Calculated properties

[anisotropic Eliashberg theory in r2SCAN] aluminum diboride [P6/mmm], spin-orbit: if heavy: superconducting temperature by anisotropic Eliashberg theory in r2SCAN, with any correction for spin-orbit coupling = 4.2 K